Computed values

Formula  Space group  Method  Result
Sn<sub>2</sub>VNb<sub>5</sub>  No. 115  r²SCAN  energy above the convex hull 17 meV/atom; atomization energy per atom 5.62 eV per atom; total density of states (TDOS) at E<sub>F</sub> 0.97 per eV per atom; band value of the electronic specific heat coefficient 18.24 mJ/(mol K²); theoretical density 8.56 g/cm^3; formation enthalpy with spin-orbit coupling -0.197 eV per atom
Ca2Co3Ge5  C2/c  r²SCAN  energy above the convex hull 30 meV/atom; atomization energy per atom 4.13 eV per atom; total density of states (TDOS) at E<sub>F</sub> 0.34 per eV per atom; band value of the electronic specific heat coefficient 7.9 mJ/(mol K²); theoretical density 6.30 g/cm^3
Ca<sub>6</sub>Sr<sub>10</sub>Ba  No. 162  r²SCAN  energy above the convex hull 61 meV/atom; atomization energy per atom 1.86 eV per atom; total density of states (TDOS) at E<sub>F</sub> 0.87 per eV per atom; band value of the electronic specific heat coefficient 35.0 mJ/(mol K²); theoretical density 2.29 g/cm^3
Ga<sub>4</sub>PtPdSr<sub>2</sub>  No. 38  r²SCAN  energy above the convex hull 37 meV/atom; atomization energy per atom 3.83 eV per atom; total density of states (TDOS) at E<sub>F</sub> 0.44 per eV per atom; band value of the electronic specific heat coefficient 8.24 mJ/(mol K²); theoretical density 7.21 g/cm^3; formation enthalpy with spin-orbit coupling -0.729 eV per atom
Y<sub>6</sub>AsS<sub>5</sub>  No. 12  r²SCAN  energy above the convex hull 1 meV/atom; atomization energy per atom 5.73 eV per atom; total density of states (TDOS) at E<sub>F</sub> 0.42 per eV per atom; band value of the electronic specific heat coefficient 12.0 mJ/(mol K²); theoretical density 4.90 g/cm^3
CaPd  Pnma  r²SCAN  energy above the convex hull 0.0 meV/atom; atomization energy per atom 3.76 eV per atom; total density of states (TDOS) at E<sub>F</sub> 0.32 per eV per atom; band value of the electronic specific heat coefficient 1.50 mJ/(mol K²); theoretical density 5.25 g/cm^3
Ru<sub>6</sub>Sr<sub>7</sub>O<sub>21</sub>  No. 146  r²SCAN  energy above the convex hull 4 meV/atom; atomization energy per atom 5.31 eV per atom; total density of states (TDOS) at E<sub>F</sub> 0.08 per eV per atom; band value of the electronic specific heat coefficient 6.1 mJ/(mol K²); theoretical density 6.11 g/cm^3
ordered AgGa<sub>0.25</sub>Al<sub>0.75</sub>  No. 12  r²SCAN  energy above the convex hull 46 meV/atom; atomization energy per atom 3.13 eV per atom; total density of states (TDOS) at E<sub>F</sub> 0.30 per eV per atom; band value of the electronic specific heat coefficient 1.42 mJ/(mol K²); theoretical density 7.29 g/cm^3
Mg3Rh2Ga  Fd-3m  r²SCAN  energy above the convex hull 0.0 meV/atom; atomization energy per atom 3.69 eV per atom; total density of states (TDOS) at E<sub>F</sub> 0.34 per eV per atom; band value of the electronic specific heat coefficient 4.80 mJ/(mol K²); theoretical density 5.78 g/cm^3
Al<sub>3</sub>Cu<sub>2</sub>NiTiSc<sub>2</sub>  No. 38  r²SCAN  energy above the convex hull 22 meV/atom; atomization energy per atom 4.50 eV per atom; total density of states (TDOS) at E<sub>F</sub> 0.49 per eV per atom; band value of the electronic specific heat coefficient 10.44 mJ/(mol K²); theoretical density 4.80 g/cm^3
Bi<sub>5</sub>GaBa<sub>2</sub>  No. 107  r2SCAN+rVV10  energy above the convex hull 109 meV/atom; atomization energy per atom 3.04 eV per atom; total density of states (TDOS) at E<sub>F</sub> 0.48 per eV per atom; band value of the electronic specific heat coefficient 9.04 mJ/(mol K²); theoretical density 8.23 g/cm^3; formation enthalpy with spin-orbit coupling -0.536 eV per atom
NbSnTiO<sub>6</sub>  No. 163  r2SCAN+U  energy above the convex hull 108 meV/atom; total density of states (TDOS) at E<sub>F</sub> 0.20 per eV per atom; band value of the electronic specific heat coefficient 4.32 mJ/(mol K²); theoretical density 5.71 g/cm^3; formation enthalpy with spin-orbit coupling -2.660 eV per atom